{"formula": "TiAg2Al", "sg": "P4mm", "xc": "DFT-r2SCAN", "formation energy from the elements [eV atom⁻¹]": -0.15}